{"formula": "MgLa3", "sg": "Pm-3m, no. 221", "xc": "DFT-PBE", "unit cell volume [Å³]": 134.9, "number of formula units Z": 1}
{"formula": "Al3P2As", "sg": "P-4m2, no. 115", "xc": "GFN1-xTB (tight binding)", "unit cell volume [Å³]": 257.7, "number of atoms in the cell": 12}
{"formula": "In4GaN3As2", "sg": "R3m", "xc": "hybrid DFT (HSE06)", "cell volume V (hexagonal axes) [Å³]": 573.8, "number of atoms in the cell": 30, "volume per atom [Å³]": 19.13}
{"formula": "Al5InP4Sb2", "sg": "P3m1, no. 156", "xc": "DFT (r2SCAN)", "volume of the unit cell [Å³]": 288.1, "number of atoms in the cell": 12}
{"formula": "Zn2PtSr", "sg": "R-3m, no. 166", "xc": "PET-OMat-S (machine-learned potential)", "unit cell volume (hexagonal axes, Z = 3) [Å³]": 270.4, "volume per atom [Å³]": 22.53}
{"formula": "CoMo5Ta6", "sg": "Immm, no. 71", "xc": "r2SCAN+rVV10", "cell volume V (24 atoms) [Å³]": 386.4, "volume per atom [Å³]": 16.10}
{"formula": "SnS2", "sg": "Fd-3m", "xc": "DFT (r2SCAN)", "unit cell volume [Å³]": 1135, "number of atoms in the cell": 48}
{"formula": "BaBiZnF7", "sg": "P21/c", "xc": "r2SCAN+rVV10", "unit cell volume [Å³]": 573.6, "number of atoms in the cell": 40}
{"formula": "CuAu I", "xc": "vdW-DF-cx", "cell volume V (Z = 1) [Å³]": 28.74}
{"formula": "Ta2CaSrBa2O9", "sg": "P-3m1, no. 164", "xc": "MACE-MPA-0+D3(BJ) (machine-learned potential)", "unit cell volume [Å³]": 219.1, "number of atoms in the cell": 15, "volume per atom [Å³]": 14.61}
{"formula": "Ga3NiRu2Zr3", "sg": "P-62m, no. 189", "xc": "DFT-PBEsol", "unit cell volume [Å³]": 144.8, "number of atoms in the cell": 9, "volume per atom [Å³]": 16.09}
{"formula": "Cs2Ba4Sc20Hf2Ge6N17", "sg": "I4/mmm", "xc": "DFT-PBEsol", "unit-cell volume [Å³]": 1756, "number of atoms in the cell": 102}
{"formula": "SnSi3O8", "sg": "Immm, no. 71", "xc": "rigid-ion Morse (force field)", "unit cell volume [Å³]": 222.0, "number of atoms in the cell": 24}
{"formula": "RuNaO3", "sg": "Cmcm, no. 63", "xc": "DFT (r2SCAN)", "unit cell volume [Å³]": 219.6, "number of atoms in the cell": 20, "volume per atom [Å³]": 10.98}
{"formula": "Sc3HfAg4", "sg": "P4/mmm", "xc": "DFT-PBEsol", "unit cell volume (8 atoms) [Å³]": 153.9}
{"formula": "HfGeO4", "sg": "Pmmn, no. 59", "xc": "MACE-MPA-0 (machine-learned potential)", "remark": "doubtful: it relaxed to a cell whose proportions differ from the given one's by over 8%", "unit cell volume (Z = 2) [Å³]": 134.8}